At the DFT-PBEsol level, NaCl-type zinc telluride shows a unit-cell volume of 181.4 Å³, a number of formula units Z of 4 and a volume per atom of 22.67 Å³.
At the r²SCAN+D4 level, demicheleite-(Cl) (bismuth sulfide chloride) in No. 62 shows a unit-cell volume of 313.0 Å³ and a number of formula units Z of 4.
At the DFT-HSE06 level, K2CuAgHf2S6 in Amm2 shows a unit-cell volume (Z = 2) of 533.7 Å³.
According to DFT-PBE, cubic Au$_7$K$_8$ in No. 221 has a unit-cell volume of 521.1 Å³ and a number of atoms in the cell of 15.